Crystal	Space group	Method	Remark	Result
InAlAsSb	P222₁	PBEsol	-	volume of the unit cell 227.3 Å³; number of formula units Z 2; volume per atom 28.41 Å³
TaV₂MoO₆	R3	r2SCAN	-	volume of the unit cell (hexagonal axes, Z = 3) 321.1 Å³; volume per atom 10.70 Å³
CdSnO₂	P4mm	PBE+D3(BJ)	doubtful	volume of the unit cell (Z = 1) 68.16 Å³
La2In3Sn3	Pmmm	r2SCAN	-	volume of the unit cell 219.0 Å³; number of formula units Z 1
HfRhCu₂	P4/mmm	r2SCAN	-	volume of the unit cell (Z = 1) 57.40 Å³; volume per atom 14.35 Å³
RuTa₄Te₄	Ibam	vdW-DF3-opt2	-	volume of the unit cell 950.0 Å³; number of atoms in the cell 36
Ir₃Zn	I4/mmm	PET-OMat-S (machine-learned potential)	-	volume of the unit cell (8 atoms) 114.6 Å³
Ti8C5	R-3m	PBEsol	-	volume of the unit cell (hexagonal axes, Z = 3) 471.0 Å³
Li₄Al₃GaSe₈	I4̄m2	PET-MAD-S 1.6 (machine-learned potential)	-	volume of the unit cell 735.2 Å³; number of formula units Z 2
Ca₂PtHgAs₂	Pmmn	r2SCAN	-	volume of the unit cell 277.0 Å³; number of atoms in the cell 12; volume per atom 23.08 Å³
ScIrGe	Ima2	r2SCAN	-	volume of the unit cell (Z = 12) 588.2 Å³
Al5P4As	I-4m2	GFN1-xTB (tight binding)	-	volume of the unit cell 429.5 Å³; number of atoms in the cell 20
NpCm₂O₆	P3̄m1	r2SCAN	-	volume of the unit cell 122.2 Å³; number of atoms in the cell 9
Sr₃Sn₂N₂	I4/mmm	r2SCAN	-	volume of the unit cell (14 atoms) 332.5 Å³
Ba2Pd3Sn4Bi	P-4m2	r2SCAN	-	volume of the unit cell 264.4 Å³; number of formula units Z 1
Li₄HgN₂	R3̄m	r2SCAN	-	volume of the unit cell (hexagonal axes) 230.3 Å³; number of formula units Z 3; volume per atom 10.97 Å³